DFT results

With r2SCAN meta-GGA, we obtain for LaIrAl4Si2 (P4/mmm) an E above hull of 0.0 meV/atom, an E_coh per atom of 5.06 eV/atom, a D(E_F) of 0.28 per eV per atom, an unrenormalized Sommerfeld coefficient γ_0 of 5.28 mJ/(mol K²), a mass density of 5.62 g/cm³ and a formation energy per atom including spin-orbit coupling of -0.714 eV/atom.
Calculations on PbMn4O8 (C2/m) with a learned potential, harmonic, on a structure that the potential relaxed and DFT didn't yield an ω_upper/ω_lower of the lowest phonon gap (MLIP, 1 if none) of 1, a ZPE (MLIP) of 65.1 meV/atom and a MLIP vibrational entropy S_vib at 298 K of 246 J/(mol K).